First-principles data

- Y2Ag (Cmcm): r2SCAN second-order elastic constant C44 25.2 GPa, second-order elastic constant C55 29.8 GPa, second-order elastic constant C66 32.5 GPa